Calculated properties

Ag2 Bi1 Ra1 Sb1 (No. 129) / r²SCAN+rVV10 / net magnetic moment: 0.00 μB/formula unit
B3 W1 Zr1 (No. 63) / DFT-r2SCAN / net magnetic moment: 0.00 μB/formula unit